- Na2ZrTeO6 [R-3]: HSE06 unit cell volume (hexagonal axes, Z = 3) 358.6 Å³
- RuTa₂ [No. 140]: r²SCAN cell volume (Z = 4) 205.8 Å³